Computed values

Calculations on bromine at the selenium position in Na2PtSe2 in Cmc21, orthorhombic (Wyckoff site 4a, x = 0, y = 0.22, z = 0.5) with r²SCAN with HSE06 band edges yield a number of unpaired electrons (q = +1) of 0.00, a number of unpaired electrons (q = 0) of 1 and a number of unpaired electrons (q = -1) of 0.00. With r²SCAN+rVV10 with HSE06 band edges, we obtain for a magnesium-on-aluminum antisite defect in MgAl2Se4 in R-3m, rhombohedral (remark: further charges may be stable) a number of unpaired electrons (q = 0) of 1 and a number of unpaired electrons (q = -1) of 0.00. With r²SCAN with HSE06 band edges, we obtain for a calcium-site vacancy in calcium peroxide in C2/c, monoclinic (remark: further charges may be stable) a number of unpaired electrons (q = +1) of 3, a number of unpaired electrons (q = 0) of 2, a number of unpaired electrons (q = -1) of 1 and a number of unpaired electrons (q = -2) of 0.00. Calculations on an oxygen-site vacancy in BaSr2O3 in Immm, orthorhombic (Wyck. 2d, x/a = 0.5, y/b = 0, z/c = 0.5) with r²SCAN with HSE06 band edges (remark: further charges may be stable) yield a number of unpaired electrons (q = +2) of 0.00 and a number of unpaired electrons (q = +1) of 1. With r²SCAN with HSE06 band edges, we obtain for a silicon self-interstitial in delta-strontium metasilicate a number of unpaired electrons (q = +4) of 0.00, a number of unpaired electrons (q = +2) of 0.00, a number of unpaired electrons (q = +1) of 1, a number of unpaired electrons (q = 0) of 0.00, a number of unpaired electrons (q = -1) of 1 and a number of unpaired electrons (q = -2) of 0.00. With r²SCAN with HSE06 band edges, we obtain for Al on Ti's site in Ba2Ti4O9F2 in C2/m (site 4i at 0.17 0 0.23) (remark: further charges may be stable) a number of unpaired electrons (q = 0) of 1 and a number of unpaired electrons (q = -1) of 0.00. With r²SCAN+rVV10 with HSE06 band edges, we obtain for a magnesium-site vacancy in ordered Mg0.5Zn0.5Se in I-42d, tetragonal (remark: further charges may be stable) a number of unpaired electrons (q = +2) of 0.00, a number of unpaired electrons (q = -1) of 1 and a number of unpaired electrons (q = -2) of 0.00. With r²SCAN with HSE06 band edges, we obtain for scandium at the hafnium position in RbHfF5 in Cmce, orthorhombic a number of unpaired electrons (q = +1) of 0.00, a number of unpaired electrons (q = 0) of 1 and a number of unpaired electrons (q = -1) of 0.00. With r²SCAN with HSE06 band edges, we obtain for fluorine at the oxygen position in corundum-type Mg4Nb2O9 (Wyck. 6f, x/a = 0.29, y/b = 0, z/c = 0.25) (remark: further charges may be stable) a number of unpaired electrons (q = +1) of 0.00 and a number of unpaired electrons (q = 0) of 1. Calculations on F on O's site in BaMg(CO3)2 in R-3c with r²SCAN with HSE06 band edges yield a number of unpaired electrons (q = +1) of 0.00, a number of unpaired electrons (q = 0) of 1 and a number of unpaired electrons (q = -1) of 0.00. With r²SCAN with HSE06 band edges, we obtain for phosphorus at the sulfur position in Au3SbS3 in R3c, rhombohedral a number of unpaired electrons (q = +1) of 0.00, a number of unpaired electrons (q = 0) of 1 and a number of unpaired electrons (q = -1) of 0.00. Calculations on a gallium-site vacancy in wurtzite gallium(III) phosphide with r²SCAN with HSE06 band edges (remark: further charges may be stable) yield a number of unpaired electrons (q = +1) of 0.00, a number of unpaired electrons (q = -2) of 1 and a number of unpaired electrons (q = -3) of 0.00. Calculations on a tin-site vacancy in wurtz-kesterite Li2ZnSnSe4 with r²SCAN with HSE06 band edges yield a number of unpaired electrons (q = +2) of 0.00, a number of unpaired electrons (q = +1) of 1, a number of unpaired electrons (q = 0) of 0.00, a number of unpaired electrons (q = -2) of 0.00 and a number of unpaired electrons (q = -3) of 1. With r²SCAN with HSE06 band edges, we obtain for F on O's site in Tm4O4(BO3)Cl in P21/c (site 4e at 0.08 0.62 0.59) a number of unpaired electrons (q = +1) of 0.00, a number of unpaired electrons (q = 0) of 1 and a number of unpaired electrons (q = -1) of 0.00. With r²SCAN with HSE06 band edges, we obtain for Ta on Mo's site in Ag2Mo2O7 in P-1 (site 2i at 0.24 0.73 0.04) a number of unpaired electrons (q = 0) of 1 and a number of unpaired electrons (q = -1) of 0.00. Calculations on nitrogen at the oxygen position in Bi2S6O21 in P-1, triclinic (2i site at (0.27, 0.72, 0.44)) with r²SCAN+rVV10 with HSE06 band edges yield a number of unpaired electrons (q = +1) of 0.00, a number of unpaired electrons (q = 0) of 1 and a number of unpaired electrons (q = -1) of 0.00. With r²SCAN with HSE06 band edges, we obtain for V on Bi's site in Bi2Si2O7 in C2/m a number of unpaired electrons (q = +2) of 0.00, a number of unpaired electrons (q = +1) of 1, a number of unpaired electrons (q = 0) of 2 and a number of unpaired electrons (q = -1) of 3. With r²SCAN with HSE06 band edges, we obtain for a fluorine-site vacancy in matlockite-type strontium fluoride chloride in P4/nmm, tetragonal a number of unpaired electrons (q = +1) of 0.00, a number of unpaired electrons (q = 0) of 1 and a number of unpaired electrons (q = -1) of 0.00. With r²SCAN+rVV10 with HSE06 band edges, we obtain for Te vacancy in K2Te in Fm-3m (remark: further charges may be stable) a number of unpaired electrons (q = +2) of 0.00, a number of unpaired electrons (q = +1) of 1 and a number of unpaired electrons (q = 0) of 0.00. Calculations on a strontium-site vacancy in Sr5CaAl2O8F2 in Fmm2, orthorhombic (8d: 0.17, 0, 0.34) with r²SCAN with HSE06 band edges (remark: further charges may be stable) yield a number of unpaired electrons (q = 0) of 0.00, a number of unpaired electrons (q = -1) of 1 and a number of unpaired electrons (q = -2) of 0.00.